Computed values

At the r2SCAN+U level, FeTa3(PO4)6 in R3 shows an elastic stiffness C15 of -2.0 GPa.

According to HISS, TiNiCuSi2 in I-4m2 has an average DOS within approximately ±0.2 eV of the Fermi level of 0.268 states/eV per atom.

According to r²SCAN, CaAlF5 in P21/c (at 300 K) has an upper cut-off frequency enclosing 50% of the integrated spectral thermal conductivity κ(ω) for 100 nm grains of 102 1/cm and an upper cut-off frequency enclosing 90% of the integrated spectral thermal conductivity κ(ω) for 100 nm grains of 458 1/cm.

At the HISS level, BiSb3S4Te2 in Cm ([010] axis strained uniaxially by -2%) shows a calculated min. direct gap of 1.033 eV.

According to r²SCAN, α-thulium disilicate has a Pugh's ratio B/G of 2.35, a longitudinal wave speed cL of 5.71 km/s, a transverse wave speed cT of 2.98 km/s, a Debye sound velocity vD of 3.33 km/s, a θD of 439 K and a κ_min of 1.3 W/m-K.

According to mBJ, Rb2CaMgAs2 in P-4m2 (remark: doubtful) has a direction-averaged hole mass mh (harmonic mean) of 2.386 m₀.

At the LDA level, Na2H2Ni3P2O10 in P-1 shows a largest on-site spin moment of 1.560 Bohr magnetons.

At the r2SCAN+rVV10 level, 44.3SiO2–42HfO2–13.6Al2O3 glass (mol%) (remark: a learned potential made the glass) shows a specific mass of 5.01 g/cc.

According to r2SCAN+rVV10, Rh(111) on top of LaScO3(001) (remark: this method failed a lab check: a work of adhesion's change between two substrates) has a W_sep of 1.67 J/m², a work of adhesion (limited to the metal's work of cohesion) of 1.67 J/m² and an angle of contact of 112 deg.

At the r2SCAN with HSE06 band edges level, Sb replacing Sn (SbSn) in CdSnF6 in R-3 shows a ZPL energy for hole capture by the 0 charge state of 5.15 eV, a reorganization energy for hole capture by the q = 0 defect of 1.74 eV, an average phonon energy ⟨ħω⟩ for hole trapping at a defect of charge 0 of 63 meV, a S (Huang–Rhys, lower bound) for h⁺ capture at q = 0 of 27.7, a classical activation barrier to radiationless hole capture at a centre of charge 0 of 1.67 eV and a peak emission energy Eem for hole capture at charge 0 (if radiative) of 3.41 eV.

According to r²SCAN, CuPd3Se6 in R3 has a minimum copper–selenium bond distance d_min of 2.48 Å and a minimum palladium–selenium bond distance d_min of 2.53 Å.

According to r2SCAN and HSE06, Ca2ZnIrO6 in C2/m has an εs of 27.4.